Calculations on AgSnIrS3 [No. 63] with r²SCAN yield an interband ε2 (3 eV) of 9.3 and an interband ε2 (5 eV) of 8.7.

With r²SCAN, we obtain for Ta3Mn8Ga [No. 156] a largest spin moment within a sphere of 2.69 μB.